Na₂LiFe₃O₆ in C2/m by PBEsol (remark: doubtful: the cell and its end members may not have kept one structure) -> enthalpy of mixing ΔH_mix from the R3̄m end members NaFeO₂ and LiFeO₂ -19.15 meV per atom